Simulation summary

| crystal | symmetry | theory | result |
|---|---|---|---|
| Zr3AlC | Pm-3m | r²SCAN | elastic tensor component C11 288 GPa; elastic tensor component C12 69.5 GPa; elastic tensor component C44 71.8 GPa |
| rhombohedral Zn3InAlSe6 | R3 | r²SCAN+rVV10 | elastic tensor component C15 -0.1 GPa |
| hexagonal RbSc(SeO3)2 | P6_3mc | r²SCAN | elastic tensor component C11 143 GPa; elastic tensor component C12 47.2 GPa; elastic tensor component C13 18.4 GPa; elastic tensor component C33 26.4 GPa; elastic tensor component C44 13.3 GPa |
| triclinic MnGa2TeS3 | P1 | r²SCAN | elastic tensor component C24 -6.8 GPa; elastic tensor component C25 -1.8 GPa; elastic tensor component C26 2.3 GPa; elastic tensor component C34 -4.2 GPa; elastic tensor component C35 -6.5 GPa; elastic tensor component C36 1.0 GPa |
| orthorhombic La5AgTe4 | Immm | r²SCAN+rVV10 | elastic tensor component C11 91.6 GPa; elastic tensor component C12 14.6 GPa; elastic tensor component C13 65.6 GPa; elastic tensor component C22 144 GPa; elastic tensor component C23 16.7 GPa; elastic tensor component C33 90.1 GPa |
| orthorhombic Sr2PdAuAl4 | Amm2 | r²SCAN | elastic tensor component C44 25.3 GPa; elastic tensor component C55 28.3 GPa; elastic tensor component C66 58.1 GPa |
| La3GaO | C2/m | r²SCAN+rVV10 | elastic tensor component C11 49.3 GPa; elastic tensor component C12 30.4 GPa; elastic tensor component C13 21.1 GPa; elastic tensor component C22 88.4 GPa; elastic tensor component C23 24.7 GPa; elastic tensor component C33 64.8 GPa |
| monoclinic Sr8Fe2Ru2O13 | C2/m | r²SCAN+U | elastic tensor component C44 61.4 GPa; elastic tensor component C55 51.0 GPa; elastic tensor component C66 57.2 GPa; elastic tensor component C15 6.8 GPa; elastic tensor component C25 13.8 GPa; elastic tensor component C35 19.2 GPa |